Simulation summary

r2SCAN gives CsH₃P₂O₇·H₂O (P1̄) an E above hull of 20 meV/atom, a crystal binding energy relative to isolated atoms of 4.40 eV per atom and a density of 2.77 g/cm³.
r²SCAN+rVV10 with HSE06 band edges predicts that a W (110) coating on LaPO₄ (010) has an n-type barrier height of 3.19 eV.
r2SCAN gives Y₂Ni₄SbAs₃ (P4̄m2) a L* (CIELAB colour) of 76, an a* of -1, a CIELAB b* (+ yellow, − blue) of 3 and a CIE 1976 a,b chroma of 3.
r²SCAN+rVV10 gives C₁₈H₃₃N₃O₅ (P1) an electron density-of-states effective mass of 7.5 m0, a conduction-band effective DOS at 300 K of 5.1e+20 cm^-3, a gap to the next-higher conduction band of 0.01 eV, an effective hole mass of 10 m0, a valence-band density-of-states effective mass of 8.0 m0 and a hole effective density of states (Nv) at 300 K of 5.7e+20 cm^-3.
r²SCAN+rVV10 predicts that SbF₃ (antimony trifluoride) (Pnma) has a max. phonon frequency of 586 cm⁻¹, a highest long-wavelength LO phonon frequency ω_LO of 586 cm⁻¹, an arithmetic mean of the phonon frequencies of 240 cm⁻¹, a Debye temperature θ_D from the average phonon frequency of 460 K, a width of the largest phonon bandgap of 41 cm⁻¹ and a ZPVE of 44.6 meV/atom.
r2SCAN gives a Zr₅Pb₃/GaN (0001) Schottky junction an interface energy per unit area of 0.22 J/m^2.
r²SCAN+rVV10 gives C28H26CuN4O10 (P-1) a magnetic moment per atom of 0.01 μ_B/atom.
r2SCAN gives AcAl₃(BO₃)₄ (R32) an E_f of -3.05 eV per atom.
r²SCAN+rVV10 gives C₁₂H₈CdI₂N₄O (P2₁) a C46 of -1.4 GPa.
HSE06 predicts that the V_O defect in smithsonite (zinc carbonate) has a double donor level (+2/+1) above E_v of 2.39 eV, a double donor level (+2/+1) below E_c of 3.44 eV, a donor level (+1/0) above E_v of 2.46 eV, a donor level (+1/0) below E_c of 3.36 eV, an acceptor level (0/-1) above E_v of 4.99 eV and an acceptor level (0/-1) below E_c of 0.84 eV.
r2SCAN gives Na₃Pt₄Ge₄ (I4̄3m) an unscreened free-carrier plasma energy ħω_p of 3.65 eV, a lowest plasmon excitation energy of 8.62 eV, a solar absorptance at zero transmittance of 49 %, a visible light transmittance of a 10 nm film of 33 % and a mean ε2 over 800–2500 nm (interband only, no Drude term) of 22.
r²SCAN with spin–orbit coupling gives K₂UAs₂O₉ (Pmmn) a spin-orbit-induced spin splitting in the valence band of 0.00 meV, a spin-splitting parameter α of the valence band of 0.00 eV Å, a spin-splitting energy ΔE (CB) of 0.00 meV and a conduction-band spin-splitting constant α of 0.00 eV Å.
EAM (force field) predicts that Ta5Mo3 (Im-3m) has a polycrystalline shear modulus in the Voigt-Reuss-Hill approximation of 81.08 GPa, a VRH-averaged elastic modulus E of 215.6 GPa, an elastic stiffness constant C11 of 293.7 GPa, an elastic stiffness constant C12 of 168.7 GPa, an elastic stiffness constant C44 of 96.52 GPa and a polycrystalline Poisson's ratio ν (Hill average) of 0.329.
PET-OMat-S (machine-learned potential) predicts that LaTiC (Pmmn) has a minimum optical phonon frequency ω_min at the Γ point (imaginary modes negative) of 86.15 cm⁻¹.
r²SCAN with HSE06 band edges predicts that a Lu₃Si₅/Ge (111) Schottky junction has an n-type barrier height of 0.28 eV and a p-type barrier height of 0.37 eV.
r2SCAN predicts that SrPdAg (P6̄m2) has an average volume per atom of 24.9 Å³ per atom.
PET-OMat-S (machine-learned potential) gives Cr substituting for Al in AlN (F-43m) (1 in 27) a ΔE_sub of 3.17 eV.
r2SCAN gives Ti₂RhSi₂ (C2/m) an electronic density of states at the Fermi level N(E_F) of 0.67 per eV per atom.
HISS+SOC predicts that RbIF(101) (I4/mmm) (8.1 Å film) has a surface electron affinity of 2.23 eV.
r²SCAN+rVV10 predicts that epitaxial SrTiO3 on Si(001), with 4 added O atoms (remark: it rests on a soft mode; an idealized interface; not checked against measurements) has an inverse interfacial capacitance density including ionic relaxation of 11.1 m²/F and a relaxed-ion EOT penalty of 3.8 angstrom.
MACE-MPA-0 (machine-learned potential) gives the neutral Oᵢ defect in Y₃Zn₄Ga₄ (C2/m) (33-atom cell, from the pure elements) a formation energy of -3.77 eV.
r²SCAN+rVV10 gives Ce(111) on Sr-ended SrZrO3(010) (orthorhombic perovskite structure) (remark: this method failed a lab check: a work of adhesion's change between two substrates) a work of interfacial separation per unit area of 1.21 J/m^2, a work of adhesion (lesser of the work of separation and twice the metal surface energy) of 1.21 J/m^2 and a contact angle (CA) of 99 °.
r2SCAN predicts that Na₂TiO₃ (Cmc2₁) has a magnetic moment per atom of 0.00 μ_B/atom.
r2SCAN gives ordered KTe₀.₅S₁.₅ (P2₁/c) an a-axis lattice thermal conductivity at 300 K (r2SCAN, phonon BTE) of 0.79 W/(m K), a lattice thermal conductivity along the b axis at 300 K (BTE, r2SCAN) of 0.48 W/(m K), a lattice thermal conductivity along the c axis at 300 K (BTE, r2SCAN) of 0.71 W/(m K), a phonon mean free path at 50% cumulative lattice thermal conductivity at 300 K (BTE, r2SCAN) of 12.3 nm, an average LTC at 300 K excluding isotope scattering, from r2SCAN Boltzmann transport calculations of 0.64 W/(m K) and a relative weight of four-phonon processes in the scattering of heat-conducting phonons at 300 K (r2SCAN Boltzmann transport) of 13.7 %.